DFT results

Calculations on K₂Ca₄Si₈O₂₁ [P-1] with DFT (r2SCAN) yield a total magnetic moment of 0.00 μB per formula unit.
With DFT (r2SCAN), we obtain for Ac2MgO4 [I4/mmm] a total magnetic moment of 0.00 μB per formula unit.